## Cr(NH3)4ICl2 [C2/m]
r2SCAN+U+rVV10 results
cell volume V: 462.0 Å³
number of atoms in the cell: 40